First-principles data

compound, space group, case, functional, result
La2CuPN, P21/m, -, DFT-r2SCAN, interband part of Im ε(ω) at a photon energy of 3 eV 8.0; interband part of Im ε(ω) at a photon energy of 5 eV 8.1
Sr6N2Te3, I4/mmm, holes, HSE06 + spin-orbit coupling, Seebeck coefficient S at T = 900 K and doping concentration 1e+18 cm⁻³ 765 μV K⁻¹; Seebeck coefficient S at T = 900 K and doping concentration 1e+19 cm⁻³ 568 μV K⁻¹; Seebeck coefficient S at T = 900 K and doping concentration 1e+20 cm⁻³ 371 μV K⁻¹; Seebeck coefficient S at T = 900 K and doping concentration 1e+21 cm⁻³ 188 μV K⁻¹
Sc3Ir2In3, P-62m, -, DFT-PBEsol, N(E) within ~0.4 eV of EF 0.609 states/eV per atom
HgO₃Sr₂, R3̄m, -, DFT-PBEsol, lowest optical phonon frequency at Γ (imaginary shown as negative) 73.84 1/cm
O₂SeSm₂, P3̄m1, p-type transport, DFT-HSE06, Seebeck coefficient S at T = 900 K and doping concentration 1e+18 cm⁻³ 700 μV K⁻¹; Seebeck coefficient S at T = 900 K and doping concentration 1e+19 cm⁻³ 502 μV K⁻¹; Seebeck coefficient S at T = 900 K and doping concentration 1e+20 cm⁻³ 305 μV K⁻¹; Seebeck coefficient S at T = 900 K and doping concentration 1e+21 cm⁻³ 119 μV K⁻¹
Ca₃Ga₂Pd₆, Im3̄m, -, DFT-r2SCAN, interband part of Im ε(ω) at a photon energy of 3 eV 9.7; interband part of Im ε(ω) at a photon energy of 5 eV 3.7
Al₈Cr₄Gd, I4/mmm, -, DFT-r2SCAN, Gd 5d projected DOS at the Fermi level (states/eV per Gd atom) 0.41; Gd 4f projected DOS at the Fermi level (states/eV per Gd atom) 0.024; Cr 3d projected DOS at the Fermi level (states/eV per Cr atom) 0.39; Al 3p projected DOS at the Fermi level (states/eV per Al atom) 0.14
MgMnNa₂O₄, P2/m, -, r2SCAN+U, volume per atom 10.1 Å³ per atom